Computed values

tetragonal FeCo₄Ga₃ (P4/mmm) / r2SCAN / single-crystal elastic constant C11: 264 GPa / single-crystal elastic constant C12: 152 GPa / single-crystal elastic constant C13: 138 GPa / single-crystal elastic constant C33: 293 GPa / single-crystal elastic constant C44: 124 GPa / single-crystal elastic constant C66: 141 GPa
Cu2Pa4O11 (C2/c) / r2SCAN / density ρ: 7.52 g/cm^3 / decomposition energy ΔEd (compound minus competing phases): 67 meV atom⁻¹ / cohesive energy: 6.99 eV/atom
GdMoO4 (I41/amd), (110) surface, ending in half a plane of O over half a plane of GdMo, half a plane of O and 2 O, from the bulk band edges / r²SCAN+U / CBM depth below vacuum: 4.23 eV
Ca8P5Cl (I-4), at 300 K / r2SCAN / κ_lat (a axis): 1.8 W/m·K / κL along b: 1.8 W/m·K / LTC along the c-axis: 2.1 W/m·K
orthorhombic Hf₃Co₂Cu (Cmmm) / r2SCAN / saturation magnetisation μ_0M_s: 0.15 T / spin polarization P at the Fermi energy: 19 %
triclinic C₂₀H₂₄CoN₁₄O₄ (P1̄) / r²SCAN+rVV10 / electron effective mass along a direction 8° from [100]: 23 m_0
tetragonal ScCo₄Ga₈ (I4/mmm) / r2SCAN / maximum spin moment within an atomic sphere: 0.75 μB / energy difference E_non-AM − EAM between the most stable non-altermagnetic and altermagnetic orders: -4.0 meV per magnetic atom
monoclinic V₂O₅ (Cc), oxygen self-interstitial (Oᵢ) / r²SCAN with HSE06 band edges (remark: further charges may be stable) / zero-phonon line for hole capture in charge state 0: 1.62 eV
tetragonal Sc₅RhAl₄ (P4/mmm) / r2SCAN / reflectance at 450 nm: 51 % / reflectance at 550 nm: 59 % / reflectance at 633 nm: 60 % / reflectance at 650 nm: 60 %
monoclinic Y₂GeO₅ (C2/c) / r2SCAN / single-crystal elastic constant C46: 14.8 GPa
orthorhombic Ni₂O(PO₄) (Pnma) / r²SCAN+U / principal EFG component Vzz at the P site: -3.18 ×10²¹ V/m² / quadrupole asymmetry parameter for phosphorus: 0.03
MnZr2Se4 (C2/m) / r2SCAN / theoretical band gap Eg: 0.00 eV
orthorhombic Y₃RuCu (Pmmn) / r2SCAN / V/N: 23.7 Å^3/atom
KAgBa2Sb2 (P-6m2) / r2SCAN / density ρ: 5.084 g/cm^3 / mean NN distance: 3.369 Å / unit cell dimension a: 5.913 Å / c lattice constant: 14.35 Å / ⟨d⟩ from the Ag site to its 14 NNs: 3.764 Å
Cs3Fe2Br8 (C2/m) / r²SCAN+U+rVV10 / net spin moment: 0.00 Bohr magnetons per atom
Sr2Au15In2 (R-3m) / r2SCAN / DOS at EF with SOC: 0.38 per eV per atom
orthorhombic Nb₂Al₃ (Fdd2) / r2SCAN / V/N: 16.3 Å^3/atom
monoclinic Cr₄Mo₃ (C2/m) / M06-SX / DOS within ~0.2 eV of EF: 0.383 states/eV per atom
rhombohedral Sr₂NCl (R3̄m) / r2SCAN / average partial charge on strontium by Bader partitioning: 1.44 e / average partial charge on nitrogen by Bader partitioning: -2.01 e / average partial charge on chlorine by Bader partitioning: -0.87 e
Mg2FeCoGe2 (Ibam) / r2SCAN / saturation magnetisation μ_0M_s: 0.12 T / spin polarization P at the Fermi energy: 39 %
Fm3̄m aluminum(110)/I4̄2d silver aluminum sulfide (101) interface / r²SCAN+rVV10 / minimum atom–atom distance between film and substrate: 2.29 Å / interface dipole (ID): -0.67 eV
triclinic La₄Cu₆MnS₁₀ (P1̄) / PBE+D3 (remark: D3 may have made this false) / formation energy: -1.25 eV/atom
orthorhombic MgZn₂O₃ (Immm), electrons as charge carriers / HSE06+SOC / thermopower at 600 K for a doping level of 1e+18 cm⁻³: -416 uV/K / thermopower at 600 K for a doping level of 1e+19 cm⁻³: -224 uV/K / thermopower at 600 K for a doping level of 1e+20 cm⁻³: -76 uV/K
monoclinic Te₃Se₄ (C2/m), electrons as charge carriers / r²SCAN+SOC (remark: The undoped crystal's own electrons and holes change the coefficient by 10 μV/K or more up to 10²¹ per cm³ at 300 K, up to 10²¹ at 600 K and up to 10²¹ at 900 K, and the second set's often at heavier doping and lower temperature too. Those values, of which some even have their sign reversed, hang on the overlap, and on giving electrons and holes the same relaxation time. r2SCAN can close a real gap. HSE06 gives these bands no gap) / thermopower at 900 K for a doping level of 1e+18 cm⁻³: 10 uV/K / thermopower at 900 K for a doping level of 1e+19 cm⁻³: 10 uV/K / thermopower at 900 K for a doping level of 1e+20 cm⁻³: 10 uV/K / thermopower at 900 K for a doping level of 1e+21 cm⁻³: 19 uV/K